Calculations on amorphous 44.9Ta$_2$O$_5$·29HfO$_2$·26.1BaO with r2SCAN+rVV10 (remark: a learned potential made the glass) yield a density of 7.395 g/cm³, a Young's modulus of 83.304 GPa, a mean coordination of the cations of 6.134, a mean bond length of 2.195 Å and a formation energy of -3.245 eV/atom.

Calculations on ordered Hg$_{0.5}$Cd$_{0.5}$F$_3$ (R$\bar{3}$, rhombohedral) with r2SCAN meta-GGA yield an electron effective mass of 10.00 electron masses.

Calculations on Cr2GeO4F2 (Pnma) with r2SCAN+U yield a magnetic moment of 0.0 μB per atom.

With r2SCAN with HSE06 band edges, we obtain for Se$_{S}$ in MgZnSeS (P3m1, trigonal) (at the chemical potential limit most favorable to the defect) (remark: Its formation energy is below zero at every Fermi level, so either the crystal takes up this defect in bulk, or a competing phase that would limit it isn't listed) a formation energy with Fermi level at valence band top (charge +2) of -0.07 eV, a formation energy with Fermi level at valence band top (charge +1) of -0.27 eV and a formation energy with Fermi level at valence band top (charge 0) of -0.26 eV.

With r2SCAN + spin-orbit coupling, we obtain for LaCuMgSe$_3$ (P2$_1$/m, monoclinic) (remark: The undoped crystal's own electrons and holes change the coefficient by 10 μV/K or more up to 10¹⁸ per cm³ at 900 K, and the second set's often at heavier doping and lower temperature too. Those values hang on the gap, and on giving electrons and holes the same relaxation time. r2SCAN usually makes a gap too narrow. HSE06 gives these bands a gap of 1.49 eV) a undoped Seebeck coefficient (600 K) of -374 μV/K and a undoped Seebeck coefficient (900 K) of -286 μV/K.

With r2SCAN meta-GGA, we obtain for Y$_7$Ni$_3$ (P6$_3$mc, hexagonal) a plasma frequency of 1.23 eV, a rms Fermi velocity of 1.09 ×10⁵ m/s, a resistivity times mean free path of 39.4 ×10⁻¹⁶ Ω m², a lowest plasma frequency of 1.22 eV, a highest plasma frequency of 1.23 eV and a resistivity times mean free path along best axis of 38.2 ×10⁻¹⁶ Ω m².

With DFT-LDA, we obtain for Hg3ZnSTe3 (R3m) a bulk modulus of 51 GPa.

With r2SCAN meta-GGA, we obtain for the (02$\bar{2}$1) facet of CaCu$_3$Mn$_3$RuO$_{12}$ (R$\bar{3}$, rhombohedral) a surface energy of 1.3 J/m².

Calculations on amorphous Ga$_{30}$Ge$_{39}$Se$_{31}$ with r2SCAN+rVV10 (remark: a learned potential made the glass) yield a density of 5.06 g/cm³.

Calculations on Pt$_2$Cu$_9$Au (P4/mmm, tetragonal) with r2SCAN meta-GGA yield a states at the Fermi level of 0.26 per eV per atom.

With HSE06 hybrid DFT, we obtain for Y3ScO6 (R-3) (+4.5% uniaxial strain along [0001]) a theoretical band gap of 6.0 eV.

Calculations on AuIn$_2$PuO$_8$ (C2/m, monoclinic) with r2SCAN meta-GGA yield a formation energy of -1.6 eV per atom.

Calculations on Sm$_3$NiGaS$_7$ (P6$_3$, hexagonal) with r2SCAN meta-GGA yield a distance to the next valence band of its spin of 0.00 eV.

With r2SCAN+rVV10, we obtain for KAgPuCl$_6$ (P$\bar{3}$1c, trigonal) a formation energy of -1.9 eV per atom.

Calculations on ScMn$_2$Si$_2$ (I4/mmm, tetragonal) (constrained to the DyMn$_2$Si$_2$ lattice) with HSE06 hybrid DFT yield a magnetic moment of 1.6 μB per atom.

Calculations on Y$_8$P$_3$OS$_4$ (R$\bar{3}$m, rhombohedral) with r2SCAN meta-GGA yield an electrons per atom (filled shells, Y 4d) of 1.9, a band centre from the Fermi level (filled shells, Y 4d) of -3.65 eV, an electrons per atom (filled shells, P 3p) of 3.9, a band centre from the Fermi level (filled shells, P 3p) of -3.55 eV, an electrons per atom (filled shells, O 2p) of 5.0 and a band centre from the Fermi level (filled shells, O 2p) of -5.40 eV.